First-principles data

## kesterite Cu2ZnGeS4
vdW-DF3-opt2 results
volume of the conventional unit cell: 299.2 Å³
number of atoms in the cell: 16

## AcInTe2 in Fm-3m, no. 225
r²SCAN+rVV10 results
volume of the conventional unit cell (16 atoms): 521.3 Å³
volume per atom: 32.58 Å³